Calculations on Li3SbSe3 (space group R-3) with DFT (PBE) yield a volume of the conventional unit cell (hexagonal axes) of 1000 Å³ and a number of atoms in the cell of 42.

With r2SCAN+rVV10, we obtain for Ga3NiYGe (space group I4mm) a unit cell volume (24 atoms) of 411.1 Å³.

With r2SCAN meta-GGA, we obtain for SnCdRh (space group F-43m) a unit-cell volume (12 atoms) of 249.1 Å³ and a volume per atom of 20.76 Å³.

Calculations on La4SeS2 (space group R-3m) with r2SCAN meta-GGA yield a conventional cell volume (hexagonal axes, 21 atoms) of 618.0 Å³.

With r2SCAN meta-GGA, we obtain for Ba2GeO3 (space group P21/c) a cell volume of 476.4 Å³ and a number of formula units Z of 4.

Calculations on Y4SbP2Bi (space group P4/mmm) with PET-OMat-S (machine-learned potential) yield a unit-cell volume of 215.5 Å³ and a number of formula units Z of 1.

Calculations on TlGeSbBr6 (space group P312) with HSE06 hybrid DFT yield a unit cell volume of 336.0 Å³, a number of formula units Z of 1 and a volume per atom of 37.33 Å³.

With PBE+D3(BJ), we obtain for PbCdS2 (space group R3m) a cell volume V (hexagonal axes, Z = 3) of 365.0 Å³.

With r2SCAN meta-GGA, we obtain for SnNi2LaP (space group P4/nmm) a unit-cell volume of 180.9 Å³ and a number of formula units Z of 2.

With MS1, we obtain for silicon-III a volume of the conventional unit cell (16 atoms) of 292.3 Å³.

Calculations on MgAg (space group R-3m) with DFT-LDA yield a conventional cell volume (hexagonal axes) of 104.3 Å³, a number of formula units Z of 3 and a volume per atom of 17.38 Å³.

With GFN1-xTB (tight binding), we obtain for In4P2AsSb (space group P3m1) a unit cell volume of 229.0 Å³, a number of formula units Z of 1 and a volume per atom of 28.63 Å³.